Computed values

Task: estimate the GGA-PBEsol result for CrTa7N8 [P-3m1, No. 164].
Answer: unit cell volume 164.8 Å³ and number of atoms in the cell 16

Q: What does r²SCAN give for Zn4Pd15Mn [P4/mmm, No. 123]?
A: The unit cell volume (Z = 1) is 291.6 Å³.

Task: estimate the GGA-PBE result for In2GaAlSb4 [Cm].
Answer: unit cell volume 530.7 Å³, number of formula units Z 2 and volume per atom 33.17 Å³

Q: What does TPSS give for SnSi5 [P3m1, No. 156]?
A: The unit cell volume is 134.9 Å³ and the number of atoms in the cell is 6.

Q: What does r²SCAN give for BiLuO2 [R-3m, No. 166]?
A: The unit cell volume (hexagonal axes) is 210.1 Å³ and the number of formula units Z is 3.

Task: estimate the r²SCAN result for HfSb [Fm-3m, No. 225].
Answer: unit cell volume (8 atoms) 193.8 Å³

Q: What does GGA-PBEsol give for AgAlTe2 [P-3m1]?
A: The unit cell volume (4 atoms) is 97.92 Å³ and the volume per atom is 24.48 Å³.

Task: estimate the LDA result for CdMg3S3Se [Cm, No. 8].
Answer: unit cell volume 380.0 Å³ and number of formula units Z 2

Task: estimate the PET-OMat-S (machine-learned potential) result for NbTaK2O6 [P4/mmm, No. 123].
Answer: unit cell volume (10 atoms) 132.0 Å³ and volume per atom 13.20 Å³

Task: estimate the HSE06 result for HfW3O8 [P3m1].
Answer: unit cell volume 138.1 Å³ and number of atoms in the cell 12

Task: estimate the MACE-MPA-0 (machine-learned potential) result for BaCo2AsPO8 [R3].
Answer: unit cell volume (hexagonal axes, 39 atoms) 522.3 Å³ and volume per atom 13.39 Å³

Task: estimate the r²SCAN result for ScAg2Zn [F-43m].
Answer: unit cell volume (Z = 4) 278.7 Å³

Q: What does SevenNet-l3i5 (machine-learned potential) give for VCoPb2O6 [Pmm2, No. 25]?
A: The unit cell volume is 143.1 Å³ and the number of formula units Z is 1.

Task: estimate the HSE06 result for NiB [Cmcm].
Answer: unit cell volume 62.67 Å³ and number of atoms in the cell 8

Task: estimate the r²SCAN result for Pd2Y2Si3 [Cmcm, No. 63].
Answer: unit cell volume 505.1 Å³ and number of formula units Z 4

Task: estimate the GGA-PBEsol result for Ti8Si [C2/m, No. 12].
Answer: unit cell volume 282.4 Å³ and number of formula units Z 2

Q: What does GGA-PBEsol give for GaZnNi8La2 [P-6m2, No. 187]?
A: The unit cell volume is 172.2 Å³ and the number of atoms in the cell is 12.

Q: What does SevenNet-l3i5 (machine-learned potential) give for TiSi3O8 [C2/m, No. 12]?
A: The unit cell volume is 206.2 Å³ and the number of atoms in the cell is 24.

Task: estimate the LDA result for Au2AgNiIn2 [C2].
Answer: unit cell volume 206.8 Å³ and number of formula units Z 2

Task: estimate the GGA-PBEsol result for Rh3Co4Pt [Pmm2].
Answer: unit cell volume 99.03 Å³ and number of atoms in the cell 8

Q: What does GGA-PBEsol give for TiHfMg2O6 [R3, No. 146]?
A: The unit cell volume (hexagonal axes) is 323.9 Å³, the number of formula units Z is 3 and the volume per atom is 10.80 Å³.

Q: What does HSE06 give for Mn4Pd3Cu [P4/mmm] (remark: not the ground state)?
A: The unit cell volume is 122.3 Å³, the number of atoms in the cell is 8 and the volume per atom is 15.29 Å³.

Q: What does EAM (force field) give for Al8Ti [I4/mmm, No. 139]?
A: The unit cell volume is 303.1 Å³, the number of formula units Z is 2 and the volume per atom is 16.84 Å³.

Task: estimate the r²SCAN result for MnHf24Si15 [Imm2, No. 44].
Answer: unit cell volume 1441 Å³ and number of formula units Z 2